Simulation summary

| compound | symmetry | theory | result |
|---|---|---|---|
| ordered Ga$_{0.4}$Sc$_{0.6}$N | C2/m | DFT-PBEsol | unit cell volume 211.7 Å³; number of atoms in the cell 20; volume per atom 10.58 Å³ |
| Sr$_{2}$Ca$_{3}$C$_{3}$P$_{2}$ | Pnma | DFT-r2SCAN | conventional cell volume 815.6 Å³; number of formula units Z 4; volume per atom 20.39 Å³ |
| rocksalt LiCl | - | DFT-PBE | conventional cell volume 137.7 Å³; number of atoms in the cell 8; volume per atom 17.21 Å³ |
| Rb2O | P4/nmm | DFT-r2SCAN | cell volume V (Z = 2) 149.7 Å³ |
| LaPt$_{4}$Pd | F$\bar{4}$3m | DFT-PBEsol | volume of the conventional unit cell (24 atoms) 426.6 Å³ |
| CdSn$_{3}$S$_{2}$Se$_{2}$ | R$\bar{3}$m | DFT (LDA) | unit cell volume (hexagonal axes) 557.4 Å³; number of formula units Z 3 |
| ordered Hf$_{0.5}$Ti$_{1.5}$N | Amm2 | DFT-r2SCAN | conventional cell volume (12 atoms) 156.9 Å³ |
| Ba$_{2}$OTe | P4/nmm | DFT-r2SCAN | volume of the conventional unit cell 258.7 Å³; number of atoms in the cell 8 |
| PdNi7Ge4Si4 | Pm | DFT-r2SCAN | conventional cell volume 207.5 Å³; number of formula units Z 1; volume per atom 12.97 Å³ |
| C$_{6}$H$_{14}$CuN$_{4}$O$_{12}$ | P$\bar{1}$ | r²SCAN+rVV10 | unit cell volume (Z = 1) 317.5 Å³ |
| In$_{2}$O$_{3}$ | Pnma | SevenNet-0 (machine-learned potential) | unit cell volume (Z = 4) 257.2 Å³; volume per atom 12.86 Å³ |
| PtPdSi | P$\bar{6}$2m | DFT-PBEsol | unit cell volume (9 atoms) 127.7 Å³ |